compound & space group & case & theory & result \\
\hline
orthorhombic Bi2InTaO7 & Imma & - & r2SCAN & energy above the hull (EAH) 54 meV atom⁻¹; cohesive energy 5.15 eV per atom; density 9.05 g/cm3; energy of formation including the spin-orbit interaction -1.892 eV per atom \\
tetragonal TiMo7 & P4/mmm & - & r2SCAN+D3(BJ)+SOC & atomic volume 15.4 Å3/atom \\
tetragonal Na2LiAsSe4 & I-4 & - & r2SCAN+rVV10 & average Bader charge of Na 0.87 e; average Bader charge of Li 0.88 e; average Bader charge of As 0.67 e; average Bader charge of Se -0.82 e \\
Na3GaB4O9 & P21/m & at 600 K & r2SCAN & force from third-order IFCs as % of that from second-order IFCs at classical thermal displacements 18; percent of heat-carrying phonon scattering due to four-phonon processes 17; percentage contribution of tunneling to thermal conductivity 31 \\